{"formula": "CaF2", "sg": "Fm-3m", "xc": "LDA", "lowest optical phonon at the zone centre (negative if imaginary) [cm⁻¹]": 281.0}
{"formula": "LiLu4AlSe8", "sg": "F-43m, #216", "case": "+2.4% (110) biaxial strain", "xc": "GGA-PBEsol", "hole mass (harmonic mean over directions) [m_e]": 0.374, "energy relative to the unstrained cell [meV/atom]": 8.010, "mean in-plane stress, positive in tension [GPa]": 2.139}
{"formula": "Ta2RhAl5", "sg": "P4/mmm, #123", "xc": "GGA-PBEsol", "elastic constant C33 [GPa]": 234.7, "elastic constant C44 [GPa]": 90.10, "Poisson's ratio (Hill average)": 0.279, "longitudinal speed of sound in a polycrystal [km/s]": 5.656, "transverse speed of sound in a polycrystal [km/s]": 3.131, "elastic Debye temperature [K]": 416.6}
{"formula": "GaBP2", "sg": "P-4m2", "case": "+2% biaxial strain in the (001) plane", "xc": "PBEsol on HSE06 bands with spin–orbit coupling", "remark": "doubtful", "electron mobility at 300 K (mean over directions) [cm²/(V s)]": 345.1, "electron mobility at 300 K (in the strained plane, on average) [cm²/(V s)]": 438.7, "electron mobility at 300 K (normal to the strained plane) [cm²/(V s)]": 157.8, "hole mobility at 300 K (normal to the strained plane) [cm²/(V s)]": 670.9}
{"formula": "FeZn2", "sg": "P4/mmm, #123", "xc": "GGA-PBE", "density [g/cm³]": 6.49, "energy above competing phases [meV/atom]": 142, "cohesive energy [eV/atom]": 2.27, "states at Fermi level [per eV per atom]": 0.65}
{"formula": "Bi3Ga2Te3Br9", "sg": "Cm", "xc": "r2SCAN+D4", "theoretical band gap [eV]": 1.80}
{"formula": "Cs2GeTe3O12", "sg": "R-3m", "xc": "r²SCAN", "volume [Å³ per atom]": 14.2}
{"formula": "CaCu2Si2", "sg": "I4/mmm", "xc": "r2SCAN, for the best-conducting or the mean polarisation", "energy of the lowest plasmon for the best-conducting or the mean polarisation [eV]": 14.86}
{"formula": "Cs4UO5", "sg": "I4/m, #87", "xc": "HSE", "theoretical least direct gap [eV]": 3.66}
{"formula": "Ti2TaB4", "sg": "Imm2, #44", "xc": "r²SCAN", "density [g/cm³]": 7.69, "energy above competing phases [meV/atom]": 1, "cohesive energy [eV/atom]": 6.99, "states at Fermi level [per eV per atom]": 0.26}
{"formula": "KYS2", "sg": "R-3m, #166", "xc": "GGA-PBEsol", "remark": "without LO-TO splitting", "highest zone-center phonon [cm⁻¹]": 269}
{"formula": "tin thiohypodiphosphate", "sg": "Cmc21, #36", "xc": "r2SCAN+rVV10", "density [g/cm³]": 3.20, "energy above competing phases [meV/atom]": 36, "cohesive energy [eV/atom]": 3.64, "expt.": "Sn2P2S6 (Pc): density 3.56 g/cm³"}